Calculated properties

Within r²SCAN, YAlGe in P-6m2 is found to have an ω$_p$ of 2.31 eV, a root-mean-square Fermi velocity of 5.20 ×10⁵ m/s and a ρ$_0$ × λ of 50.8 ×10⁻¹⁶ Ω m². Within r²SCAN, Pd$_5$HfP in P4/mmm is found to have an ω$_p$ of 2.91 eV, a root-mean-square Fermi velocity of 3.48 ×10⁵ m/s, a ρ$_0$ × λ of 23.3 ×10⁻¹⁶ Ω m², a minimum unscreened plasma frequency of 2.86 eV, a max. plasma freq. of 2.94 eV and a best-axis ρλ of 21.0 ×10⁻¹⁶ Ω m². InAu$_2$Ca in P6$_3$/mmc was studied in r²SCAN, where its ω$_p$ equals 5.63 eV, its root-mean-square Fermi velocity equals 8.49 ×10⁵ m/s, its ρ$_0$ × λ equals 14.0 ×10⁻¹⁶ Ω m², its minimum unscreened plasma frequency equals 4.46 eV, its max. plasma freq. equals 6.13 eV and its best-axis ρλ equals 12.1 ×10⁻¹⁶ Ω m². Within r²SCAN, Al$_2$Zn in I4/mmm is found to have an ω$_p$ of 11.74 eV, a root-mean-square Fermi velocity of 15.3 ×10⁵ m/s, a ρ$_0$ × λ of 5.70 ×10⁻¹⁶ Ω m², a minimum unscreened plasma frequency of 11.39 eV, a max. plasma freq. of 11.91 eV and a best-axis ρλ of 5.60 ×10⁻¹⁶ Ω m². Sc$_8$Se$_3$S$_4$ in C2/m was studied in r²SCAN, where its ω$_p$ equals 2.62 eV, its root-mean-square Fermi velocity equals 3.38 ×10⁵ m/s, its ρ$_0$ × λ equals 26.7 ×10⁻¹⁶ Ω m², its minimum unscreened plasma frequency equals 2.41 eV, its max. plasma freq. equals 2.98 eV and its best-axis ρλ equals 20.8 ×10⁻¹⁶ Ω m². IrY$_2$B$_6$ in Pbam was studied in r²SCAN, where its ω$_p$ equals 2.47 eV, its root-mean-square Fermi velocity equals 3.04 ×10⁵ m/s, its ρ$_0$ × λ equals 28.1 ×10⁻¹⁶ Ω m², its minimum unscreened plasma frequency equals 1.90 eV, its max. plasma freq. equals 2.99 eV and its best-axis ρλ equals 20.6 ×10⁻¹⁶ Ω m². Within r²SCAN, GaLa$_2$Ge in P2$_1$/m is found to have an ω$_p$ of 2.19 eV, a root-mean-square Fermi velocity of 3.81 ×10⁵ m/s, a ρ$_0$ × λ of 41.0 ×10⁻¹⁶ Ω m², a minimum unscreened plasma frequency of 1.01 eV, a max. plasma freq. of 3.14 eV and a best-axis ρλ of 20.7 ×10⁻¹⁶ Ω m². Within r²SCAN, SnFe$_2$MnN in P4/mmm is found to have an ω$_p$ of 3.74 eV, a root-mean-square Fermi velocity of 4.05 ×10⁵ m/s, a ρ$_0$ × λ of 15.6 ×10⁻¹⁶ Ω m², a minimum unscreened plasma frequency of 3.43 eV, a max. plasma freq. of 4.30 eV and a best-axis ρλ of 11.4 ×10⁻¹⁶ Ω m². ZnRh$_2$Ni in P4/mmm was studied in r²SCAN, where its ω$_p$ equals 4.85 eV, its root-mean-square Fermi velocity equals 4.18 ×10⁵ m/s, its ρ$_0$ × λ equals 9.42 ×10⁻¹⁶ Ω m², its minimum unscreened plasma frequency equals 4.38 eV, its max. plasma freq. equals 5.67 eV and its best-axis ρλ equals 6.79 ×10⁻¹⁶ Ω m². Ba2Cu12Zn5 in R-3m was studied in r²SCAN, where its ω$_p$ equals 4.36 eV, its root-mean-square Fermi velocity equals 4.79 ×10⁵ m/s, its ρ$_0$ × λ equals 13.5 ×10⁻¹⁶ Ω m², its minimum unscreened plasma frequency equals 4.13 eV, its max. plasma freq. equals 4.77 eV and its best-axis ρλ equals 11.8 ×10⁻¹⁶ Ω m². Within r²SCAN, AlIr$_2$TiLa in I$\bar{4}$m2 is found to have an ω$_p$ of 3.48 eV, a root-mean-square Fermi velocity of 3.58 ×10⁵ m/s, a ρ$_0$ × λ of 15.4 ×10⁻¹⁶ Ω m², a minimum unscreened plasma frequency of 2.75 eV, a max. plasma freq. of 3.79 eV and a best-axis ρλ of 13.0 ×10⁻¹⁶ Ω m². RhCa$_2$N$_2$ in I4/mmm was studied in r²SCAN, where its ω$_p$ equals 2.36 eV, its root-mean-square Fermi velocity equals 2.50 ×10⁵ m/s, its ρ$_0$ × λ equals 25.2 ×10⁻¹⁶ Ω m², its minimum unscreened plasma frequency equals 1.65 eV, its max. plasma freq. equals 2.64 eV and its best-axis ρλ equals 21.6 ×10⁻¹⁶ Ω m². SnPtLa$_4$ in P2$_1$/m was studied in r²SCAN, where its ω$_p$ equals 1.50 eV, its root-mean-square Fermi velocity equals 1.78 ×10⁵ m/s, its ρ$_0$ × λ equals 42.0 ×10⁻¹⁶ Ω m², its minimum unscreened plasma frequency equals 1.32 eV, its max. plasma freq. equals 1.60 eV and its best-axis ρλ equals 37.1 ×10⁻¹⁶ Ω m². Within r²SCAN, IrRhY$_2$Ge$_2$ in Pmc2$_1$ is found to have an ω$_p$ of 2.75 eV, a root-mean-square Fermi velocity of 3.99 ×10⁵ m/s, a ρ$_0$ × λ of 27.7 ×10⁻¹⁶ Ω m², a minimum unscreened plasma frequency of 2.32 eV, a max. plasma freq. of 3.10 eV and a best-axis ρλ of 20.7 ×10⁻¹⁶ Ω m². Within r²SCAN, ZrCo2Ga5 in I4/mmm is found to have an ω$_p$ of 3.64 eV, a root-mean-square Fermi velocity of 4.33 ×10⁵ m/s, a ρ$_0$ × λ of 17.8 ×10⁻¹⁶ Ω m², a minimum unscreened plasma frequency of 3.01 eV, a max. plasma freq. of 3.91 eV and a best-axis ρλ of 15.4 ×10⁻¹⁶ Ω m². Ga$_2$Fe$_2$La$_2$C in C2/m was studied in r²SCAN, where its ω$_p$ equals 0.67 eV, its root-mean-square Fermi velocity equals 1.26 ×10⁵ m/s, its ρ$_0$ × λ equals 156 ×10⁻¹⁶ Ω m², its minimum unscreened plasma frequency equals 0.46 eV, its max. plasma freq. equals 0.76 eV and its best-axis ρλ equals 120 ×10⁻¹⁶ Ω m². Bi$_3$Sc$_6$Sb$_2$Te in C2/m was studied in r2SCAN+rVV10, where its ω$_p$ equals 3.03 eV, its root-mean-square Fermi velocity equals 5.97 ×10⁵ m/s, its ρ$_0$ × λ equals 32.8 ×10⁻¹⁶ Ω m², its minimum unscreened plasma frequency equals 2.88 eV, its max. plasma freq. equals 3.12 eV and its best-axis ρλ equals 30.6 ×10⁻¹⁶ Ω m². Within r²SCAN, Ni$_4$TiSi$_2$ in P4$_2$/mnm is found to have an ω$_p$ of 2.14 eV, a root-mean-square Fermi velocity of 1.80 ×10⁵ m/s, a ρ$_0$ × λ of 21.5 ×10⁻¹⁶ Ω m², a minimum unscreened plasma frequency of 1.86 eV, a max. plasma freq. of 2.60 eV and a best-axis ρλ of 15.9 ×10⁻¹⁶ Ω m². Within r²SCAN, La2NiRu2 in Immm is found to have an ω$_p$ of 4.31 eV, a root-mean-square Fermi velocity of 4.64 ×10⁵ m/s, a ρ$_0$ × λ of 13.4 ×10⁻¹⁶ Ω m², a minimum unscreened plasma frequency of 2.66 eV, a max. plasma freq. of 5.48 eV and a best-axis ρλ of 9.31 ×10⁻¹⁶ Ω m². IrRhCr in I4mm was studied in r²SCAN, where its ω$_p$ equals 5.05 eV, its root-mean-square Fermi velocity equals 4.04 ×10⁵ m/s, its ρ$_0$ × λ equals 8.65 ×10⁻¹⁶ Ω m², its minimum unscreened plasma frequency equals 3.35 eV, its max. plasma freq. equals 5.72 eV and its best-axis ρλ equals 7.01 ×10⁻¹⁶ Ω m². Within r²SCAN, AlCoNb$_6$ in Pm$\bar{3}$ is found to have an ω$_p$ of 3.71 eV, a root-mean-square Fermi velocity of 2.96 ×10⁵ m/s, a ρ$_0$ × λ of 11.6 ×10⁻¹⁶ Ω m² and a current spin polarisation P of -3 %. IrNiNb in P6$_3$/mmc was studied in r²SCAN, where its ω$_p$ equals 2.71 eV, its root-mean-square Fermi velocity equals 4.45 ×10⁵ m/s, its ρ$_0$ × λ equals 32.5 ×10⁻¹⁶ Ω m², its minimum unscreened plasma frequency equals 2.45 eV, its max. plasma freq. equals 3.17 eV and its best-axis ρλ equals 22.8 ×10⁻¹⁶ Ω m². Y$_2$LaCaAs$_4$ in P2/m was studied in r2SCAN+rVV10, where its ω$_p$ equals 2.77 eV, its root-mean-square Fermi velocity equals 4.01 ×10⁵ m/s, its ρ$_0$ × λ equals 28.0 ×10⁻¹⁶ Ω m², its minimum unscreened plasma frequency equals 2.54 eV, its max. plasma freq. equals 2.91 eV and its best-axis ρλ equals 25.6 ×10⁻¹⁶ Ω m². Within r²SCAN, La$_6$Si$_2$ON in Fm$\bar{3}$m is found to have an ω$_p$ of 4.48 eV, a root-mean-square Fermi velocity of 5.24 ×10⁵ m/s and a ρ$_0$ × λ of 13.2 ×10⁻¹⁶ Ω m². Within r²SCAN, Y2Zn16Al in R3m is found to have an ω$_p$ of 4.29 eV, a root-mean-square Fermi velocity of 7.82 ×10⁵ m/s, a ρ$_0$ × λ of 22.1 ×10⁻¹⁶ Ω m², a minimum unscreened plasma frequency of 4.08 eV, a max. plasma freq. of 4.69 eV and a best-axis ρλ of 19.4 ×10⁻¹⁶ Ω m². Within r²SCAN, tetragonal WSi2 in I4/mmm is found to have an ω$_p$ of 2.73 eV, a root-mean-square Fermi velocity of 7.77 ×10⁵ m/s, a ρ$_0$ × λ of 51.5 ×10⁻¹⁶ Ω m², a minimum unscreened plasma frequency of 2.62 eV, a max. plasma freq. of 2.96 eV and a best-axis ρλ of 45.3 ×10⁻¹⁶ Ω m². As measured, WSi2 (I4/mmm) has a plasma energy of 1.7 eV (in the basal plane, optical). Within r²SCAN, Pt4Cu5Ag in Pmmm is found to have an ω$_p$ of 5.90 eV, a root-mean-square Fermi velocity of 5.98 ×10⁵ m/s, a ρ$_0$ × λ of 9.46 ×10⁻¹⁶ Ω m², a minimum unscreened plasma frequency of 5.14 eV, a max. plasma freq. of 6.76 eV and a best-axis ρλ of 6.47 ×10⁻¹⁶ Ω m². Zr3Fe3CuGe2 in P-62m was studied in r²SCAN, where its ω$_p$ equals 2.44 eV, its root-mean-square Fermi velocity equals 3.29 ×10⁵ m/s, its ρ$_0$ × λ equals 28.9 ×10⁻¹⁶ Ω m², its minimum unscreened plasma frequency equals 2.11 eV, its max. plasma freq. equals 2.99 eV and its best-axis ρλ equals 20.1 ×10⁻¹⁶ Ω m². Within r2SCAN+rVV10, Au$_2$EuSrSb$_2$ in P$\bar{3}$m1 is found to have an ω$_p$ of 1.34 eV, a root-mean-square Fermi velocity of 4.10 ×10⁵ m/s, a ρ$_0$ × λ of 126 ×10⁻¹⁶ Ω m², a minimum unscreened plasma frequency of 0.38 eV, a max. plasma freq. of 1.62 eV and a best-axis ρλ of 86.6 ×10⁻¹⁶ Ω m². Ga$_3$Mn in Pnma was studied in r²SCAN, where its ω$_p$ equals 2.68 eV, its root-mean-square Fermi velocity equals 3.60 ×10⁵ m/s, its ρ$_0$ × λ equals 27.1 ×10⁻¹⁶ Ω m², its minimum unscreened plasma frequency equals 2.18 eV, its max. plasma freq. equals 3.14 eV and its best-axis ρλ equals 21.8 ×10⁻¹⁶ Ω m². Pt$_2$SrBaAs$_2$ in P$\bar{3}$m1 was studied in r2SCAN+rVV10, where its ω$_p$ equals 4.62 eV, its root-mean-square Fermi velocity equals 5.18 ×10⁵ m/s, its ρ$_0$ × λ equals 15.2 ×10⁻¹⁶ Ω m², its minimum unscreened plasma frequency equals 1.35 eV, its max. plasma freq. equals 5.58 eV and its best-axis ρλ equals 11.0 ×10⁻¹⁶ Ω m². V$_6$C$_2$N in P$\bar{3}$m1 was studied in r²SCAN, where its ω$_p$ equals 2.05 eV, its root-mean-square Fermi velocity equals 1.99 ×10⁵ m/s, its ρ$_0$ × λ equals 25.9 ×10⁻¹⁶ Ω m², its minimum unscreened plasma frequency equals 1.76 eV, its max. plasma freq. equals 2.52 eV and its best-axis ρλ equals 18.0 ×10⁻¹⁶ Ω m².